{"compound": "FeGa₂SiO₆", "space_group": "P1̄, No. 2", "method": "DFT-PBE", "net moment [μB/formula unit]": 0.00}
{"compound": "W15RhC16", "space_group": "Fmm2", "method": "DFT-r2SCAN", "net moment [μB/formula unit]": 0.00}
{"compound": "BaLaCu₂O₅ (barium lanthanum copper oxide)", "space_group": "P4/mmm, No. 123", "method": "DFT-PBEsol", "remark": "the magnetic order is undecided", "net magnetic moment [μB/formula unit]": 0.00}
{"compound": "LiNiF₄ (lithium nickel fluoride)", "space_group": "Cmmm, No. 65", "method": "DFT (LDA)", "remark": "other calculations of this phase find no net moment", "total magnetic moment [μB/formula unit]": 1.01}
{"compound": "CsYPo₂", "space_group": "R3̄m, No. 166", "method": "r²SCAN+rVV10", "total spin moment [μB/formula unit]": 0.00}
{"compound": "BiGaO₃ (bismuth gallium oxide)", "space_group": "R3̄, No. 148", "method": "r²SCAN+rVV10", "total magnetic moment per formula unit [μB]": 0.00}
{"compound": "Mg-Pd-In compound MgPd₂In₂", "space_group": "P3̄m1, No. 164", "method": "DFT-r2SCAN", "total spin moment per formula unit [μB]": 0.00}
{"compound": "Mn-In compound MnIn", "space_group": "P4/mmm, No. 123", "method": "DFT-r2SCAN", "remark": "other calculations of this phase find no net moment", "net magnetisation [μB per formula unit]": 3.75}